{"formula": "MoSe2", "sg": "P-6m2", "xc": "r2SCAN meta-GGA", "remark": "signs depend on the cell's orientation", "d22 coefficient for second-harmonic generation [pm/V]": -1.55}
{"formula": "CaLaAsS", "sg": "R3m", "xc": "r2SCAN meta-GGA", "remark": "signs depend on the cell's orientation", "d33 coefficient for second-harmonic generation [pm/V]": 33.6, "d22 coefficient for second-harmonic generation [pm/V]": 23.3, "d31 coefficient for second-harmonic generation [pm/V]": -8.33}
{"formula": "Zr2Pt2AlSb", "sg": "I-42d", "xc": "r2SCAN meta-GGA", "remark": "signs depend on the cell's orientation", "d14 coefficient for second-harmonic generation [pm/V]": 42.4}
{"formula": "TiGeO4", "sg": "I-4m2", "xc": "r2SCAN meta-GGA", "remark": "signs depend on the cell's orientation", "d31 coefficient for second-harmonic generation [pm/V]": -9.32}
{"formula": "r-BN", "sg": "R3m", "xc": "r2SCAN meta-GGA", "remark": "signs depend on the cell's orientation", "d22 coefficient for second-harmonic generation [pm/V]": 14.4, "d33 coefficient for second-harmonic generation [pm/V]": 3.45, "d31 coefficient for second-harmonic generation [pm/V]": -0.47}
{"formula": "BaAu2SnSeS3", "sg": "P1", "xc": "r2SCAN meta-GGA", "remark": "signs depend on the cell's orientation", "d31 coefficient for second-harmonic generation [pm/V]": 5.96, "d16 coefficient for second-harmonic generation [pm/V]": 4.84, "d32 coefficient for second-harmonic generation [pm/V]": -3.91, "d14 coefficient for second-harmonic generation [pm/V]": 3.20}
{"formula": "Ge2B2O5", "sg": "P1", "xc": "r2SCAN meta-GGA", "remark": "signs depend on the cell's orientation", "d14 coefficient for second-harmonic generation [pm/V]": 0.74, "d31 coefficient for second-harmonic generation [pm/V]": 0.65, "d23 coefficient for second-harmonic generation [pm/V]": -0.12, "d32 coefficient for second-harmonic generation [pm/V]": 0.07}
{"formula": "C8H10K4O13", "sg": "C2", "xc": "r2SCAN meta-GGA", "remark": "signs depend on the cell's orientation", "d14 coefficient for second-harmonic generation [pm/V]": -0.19, "d22 coefficient for second-harmonic generation [pm/V]": 0.13, "d16 coefficient for second-harmonic generation [pm/V]": -0.06, "d23 coefficient for second-harmonic generation [pm/V]": 0.01}
{"formula": "SrScPO", "sg": "Pmc2_1", "xc": "r2SCAN meta-GGA", "remark": "signs depend on the cell's orientation", "d33 coefficient for second-harmonic generation [pm/V]": -28.0, "d32 coefficient for second-harmonic generation [pm/V]": -5.12, "d31 coefficient for second-harmonic generation [pm/V]": 0.09}
{"formula": "AsTeSe2", "sg": "P1", "xc": "r2SCAN meta-GGA", "remark": "signs depend on the cell's orientation", "d11 coefficient for second-harmonic generation [pm/V]": 48.8, "d12 coefficient for second-harmonic generation [pm/V]": 44.3, "d23 coefficient for second-harmonic generation [pm/V]": -34.9, "d14 coefficient for second-harmonic generation [pm/V]": 13.6, "d33 coefficient for second-harmonic generation [pm/V]": -12.7, "d31 coefficient for second-harmonic generation [pm/V]": -10.5}
{"formula": "MgGe(SO4)3", "sg": "R3c", "xc": "r2SCAN meta-GGA", "remark": "signs depend on the cell's orientation", "d33 coefficient for second-harmonic generation [pm/V]": 0.72, "d22 coefficient for second-harmonic generation [pm/V]": 0.47, "d31 coefficient for second-harmonic generation [pm/V]": 0.15}
{"formula": "Zr7O11N2", "sg": "P1", "xc": "r2SCAN meta-GGA", "remark": "signs depend on the cell's orientation", "d33 coefficient for second-harmonic generation [pm/V]": 4.26, "d31 coefficient for second-harmonic generation [pm/V]": -1.46, "d12 coefficient for second-harmonic generation [pm/V]": -1.22, "d13 coefficient for second-harmonic generation [pm/V]": 1.17, "d32 coefficient for second-harmonic generation [pm/V]": -1.17, "d14 coefficient for second-harmonic generation [pm/V]": 0.70}
{"formula": "C3H5N5O3Zn", "sg": "Cc", "xc": "r2SCAN meta-GGA", "remark": "signs depend on the cell's orientation", "d12 coefficient for second-harmonic generation [pm/V]": -2.33, "d11 coefficient for second-harmonic generation [pm/V]": 1.86, "d31 coefficient for second-harmonic generation [pm/V]": 1.62, "d32 coefficient for second-harmonic generation [pm/V]": -1.52, "d33 coefficient for second-harmonic generation [pm/V]": -0.38, "d13 coefficient for second-harmonic generation [pm/V]": 0.31}
{"formula": "MgZnSe2", "sg": "R3m", "xc": "r2SCAN meta-GGA", "remark": "signs depend on the cell's orientation", "d22 coefficient for second-harmonic generation [pm/V]": -10.7, "d33 coefficient for second-harmonic generation [pm/V]": 8.76, "d31 coefficient for second-harmonic generation [pm/V]": -5.73}
{"formula": "kurgantaite SrCaB5O9Cl·H2O", "xc": "r2SCAN meta-GGA", "remark": "signs depend on the cell's orientation", "d22 coefficient for second-harmonic generation [pm/V]": 1.02, "d33 coefficient for second-harmonic generation [pm/V]": 0.94, "d11 coefficient for second-harmonic generation [pm/V]": 0.86, "d31 coefficient for second-harmonic generation [pm/V]": -0.72, "d13 coefficient for second-harmonic generation [pm/V]": -0.52, "d12 coefficient for second-harmonic generation [pm/V]": -0.48}
{"formula": "Nb2MoO8", "sg": "P1", "xc": "r2SCAN meta-GGA", "remark": "signs depend on the cell's orientation", "d11 coefficient for second-harmonic generation [pm/V]": -9.51, "d22 coefficient for second-harmonic generation [pm/V]": -6.26, "d23 coefficient for second-harmonic generation [pm/V]": -3.92, "d13 coefficient for second-harmonic generation [pm/V]": -3.44, "d33 coefficient for second-harmonic generation [pm/V]": -2.37, "d16 coefficient for second-harmonic generation [pm/V]": -0.93}
{"formula": "ZnAlON", "sg": "Pca2_1", "xc": "r2SCAN meta-GGA", "remark": "signs depend on the cell's orientation", "d33 coefficient for second-harmonic generation [pm/V]": -4.53, "d31 coefficient for second-harmonic generation [pm/V]": -0.42, "d32 coefficient for second-harmonic generation [pm/V]": 0.13}
{"formula": "BaZrGe3O9", "sg": "P-6c2", "xc": "r2SCAN meta-GGA", "remark": "signs depend on the cell's orientation", "d22 coefficient for second-harmonic generation [pm/V]": -0.03}
{"formula": "ZnIn2SeS3", "sg": "P1", "xc": "r2SCAN meta-GGA", "remark": "signs depend on the cell's orientation", "d14 coefficient for second-harmonic generation [pm/V]": 22.8, "d23 coefficient for second-harmonic generation [pm/V]": 2.31, "d32 coefficient for second-harmonic generation [pm/V]": 2.03, "d12 coefficient for second-harmonic generation [pm/V]": 1.87, "d11 coefficient for second-harmonic generation [pm/V]": 1.72, "d22 coefficient for second-harmonic generation [pm/V]": 1.29}
{"formula": "LiBeN2H5F4", "sg": "Pna2_1", "xc": "r2SCAN meta-GGA", "remark": "signs depend on the cell's orientation", "d33 coefficient for second-harmonic generation [pm/V]": -0.38, "d32 coefficient for second-harmonic generation [pm/V]": -0.33, "d31 coefficient for second-harmonic generation [pm/V]": -0.13}
{"formula": "Cs2S3", "sg": "Cmc21", "xc": "r2SCAN meta-GGA", "remark": "signs depend on the cell's orientation", "d33 coefficient for second-harmonic generation [pm/V]": 28.2, "d31 coefficient for second-harmonic generation [pm/V]": 18.9, "d32 coefficient for second-harmonic generation [pm/V]": 3.85}
{"formula": "InSe3", "sg": "P1", "xc": "r2SCAN meta-GGA", "remark": "signs depend on the cell's orientation", "d23 coefficient for second-harmonic generation [pm/V]": -18.8, "d14 coefficient for second-harmonic generation [pm/V]": 18.1, "d31 coefficient for second-harmonic generation [pm/V]": 7.57, "d32 coefficient for second-harmonic generation [pm/V]": -0.17}
{"formula": "SrTi2O5", "sg": "C2", "xc": "r2SCAN meta-GGA", "remark": "signs depend on the cell's orientation", "d22 coefficient for second-harmonic generation [pm/V]": -11.6, "d16 coefficient for second-harmonic generation [pm/V]": -2.30, "d23 coefficient for second-harmonic generation [pm/V]": -2.05, "d14 coefficient for second-harmonic generation [pm/V]": -0.06}
{"formula": "Ca2MgCrN4", "sg": "Pmn2_1", "xc": "r2SCAN meta-GGA", "remark": "signs depend on the cell's orientation", "d33 coefficient for second-harmonic generation [pm/V]": -10.3, "d32 coefficient for second-harmonic generation [pm/V]": 3.97, "d31 coefficient for second-harmonic generation [pm/V]": 3.52}